Simulation summary

silver lead phosphide (Ag4PbP10) (R3m) by r2SCAN meta-GGA → unit cell volume (hexagonal axes, Z = 3) 955.8 Å³
SnNb6Se8 (P-3) by r2SCAN meta-GGA → unit cell volume (Z = 1) 307.2 Å³, volume per atom 20.48 Å³
Ti-Rh-Co compound Ti4RhCo3 (P4/mmm) by MACE-MPA-0 (machine-learned potential) → unit cell volume 109.6 Å³, number of atoms in the cell 8
calcium magnesium rubidium fluoride (CaMgRb2F6) (Fm-3m) by LAK → unit cell volume 608.7 Å³, number of formula units Z 4
Li4AlSbO6 (C2) by r2SCAN meta-GGA → unit cell volume (Z = 2) 212.9 Å³
GaSeS (Pmna) by r2SCAN meta-GGA → unit cell volume 292.9 Å³, number of formula units Z 4
hafnium niobium molybdenum nitride (Hf2Nb3MoN6) (Amm2) by PET-OMAD-S (machine-learned potential) → unit cell volume (Z = 2) 255.1 Å³
Ta-Fe-Pt compound Ta2FePt6 (C2/m) by r2SCAN meta-GGA → unit cell volume 276.8 Å³, number of atoms in the cell 18